{"formula": "MgIrPtAl intermetallic", "sg": "F-43m", "xc": "r2SCAN", "D(EF) [per eV per atom]": 0.34}
{"formula": "2H-vanadium ditelluride", "xc": "r²SCAN+rVV10", "maximum local magnetic moment [μ_B]": 1.22, "saturation magnetic polarisation Js [T]": 0.00, "ferromagnetic stabilization energy relative to the lowest competing magnetic order [meV per magnetic atom]": -4}
{"formula": "Ba2Cu3S5", "sg": "Cmmm", "case": "+2% biaxial strain in the (001) plane", "xc": "WC", "calculated band gap [eV]": 0.00}
{"formula": "Pt2Bi3Sb (platinum bismuth antimonide)", "sg": "P21", "xc": "r²SCAN+rVV10", "D(EF) [per eV per atom]": 0.23}
{"formula": "Y2IrAu3Ga4 intermetallic", "sg": "P-4m2", "xc": "r2SCAN", "Im ε_inter at ħω = 0.5 eV": 61, "Im ε_inter at ħω = 0.75 eV": 37, "Im ε_inter at ħω = 1 eV": 32, "Im ε_inter at ħω = 1.25 eV": 24, "Im ε_inter at ħω = 1.5 eV": 19, "Im ε_inter at ħω = 2 eV": 15}
{"formula": "Cs2Mo15S19", "sg": "R-3c", "xc": "r2SCAN", "plasma frequency ωp [eV]": 0.64, "rms electron group velocity at EF [×10⁵ m/s]": 0.91, "bulk resistivity × electron mean free path [×10⁻¹⁶ Ω m²]": 120, "lowest Drude plasma frequency [eV]": 0.58, "ħω_p (max) [eV]": 0.67, "resistivity scaling figure of merit ρλ for the best axis [×10⁻¹⁶ Ω m²]": 115}
{"formula": "LaYCr2O8", "sg": "I-4m2", "xc": "r²SCAN+U shifted to the HSE06 gap", "n∞": 2.12, "optical permittivity ε_opt": 4.48, "n at 589 nm": 2.38, "Δn (long-wavelength limit)": 0.130, "birefringence at 589 nm": 0.070, "photon energy at which the direct absorption coefficient reaches 1 μm⁻¹ [eV]": 2.29}
{"formula": "Cr2VTe4", "sg": "C2/m", "xc": "r2SCAN", "zz component of the Cr electric-field-gradient tensor in its principal axis system [×10²¹ V/m²]": -0.86, "Cr-site field-gradient asymmetry parameter": 0.02, "absolute value of the nuclear quadrupole coupling constant of chromium [MHz]": 3.13, "highest NQR transition frequency for Cr [MHz]": 1.57, "zz component of the V electric-field-gradient tensor in its principal axis system [×10²¹ V/m²]": 1.35, "V-site field-gradient asymmetry parameter": 0.01}
{"formula": "Co2CuAl2", "sg": "I4/mmm", "case": "(110) surface, 6.0 Å film", "xc": "r2SCAN", "remark": "doubtful", "workfunction [eV]": 4.57}
{"formula": "ordered Ba0.8Sr0.2Te", "sg": "R-3m", "case": "hole-type charge carriers", "xc": "r²SCAN + spin-orbit coupling", "S at carrier concentration 1e+18 cm⁻³ and T = 600 K [μV/K]": 563, "S at carrier concentration 1e+19 cm⁻³ and T = 600 K [μV/K]": 365, "S at carrier concentration 1e+20 cm⁻³ and T = 600 K [μV/K]": 177, "S at carrier concentration 1e+21 cm⁻³ and T = 600 K [μV/K]": 77}
{"formula": "Pt3Al2 intermetallic", "sg": "P63/mmc", "case": "(0001) facet, film 6.5 angstroms in thickness", "xc": "r2SCAN", "γ_surf [J/m²]": 1.10}
{"formula": "Co5Ga6", "sg": "Immm", "case": "(001) surface, 18.0 Å film", "xc": "MACE-MPA-0 (machine-learned potential)", "γ_surf [J/m²]": 1.46}
{"formula": "quadruple perovskite Mn4Cu3LaO12", "xc": "r²SCAN+U", "Mn 3d electron count per atom (filled states)": 4.8, "centroid of the occupied Mn 3d PDOS (EF = 0) [eV]": -4.89, "O 2p electron count per atom (filled states)": 5.0, "centroid of the occupied O 2p PDOS (EF = 0) [eV]": -3.99}
{"formula": "stibnite Sb2S3", "sg": "Pnma", "case": "self-trapped hole", "xc": "r²SCAN+rVV10", "remark": "no self-trapped carrier was found", "stabilisation energy of the self-trapped state [eV]": 0.00}
{"formula": "AlGeP", "sg": "P3m1", "case": "Se(P) center, Wyckoff position 1b at (1/3, 2/3, 0.08), growth conditions that minimize the defect formation energy", "xc": "r²SCAN with HSE06 band edges", "remark": "further charges may be stable", "defect formation energy E^f for a mid-gap Fermi level [eV]": 0.57}
{"formula": "ordered Ta0.2Nb0.8N", "sg": "P-6m2", "xc": "PBEsol", "DOS within ~0.2 eV of EF [states/eV per atom]": 0.107, "Hill-averaged shear modulus GH [GPa]": 232.6, "E_Hill [GPa]": 569.0, "elastic modulus C11 [GPa]": 614.5, "elastic modulus C12 [GPa]": 221.7, "elastic modulus C13 [GPa]": 151.1}